DFT results

Task: estimate the DFT (r2SCAN) result for KNaS in P4/nmm, no. 129.
Answer: volume 26 Å³ per atom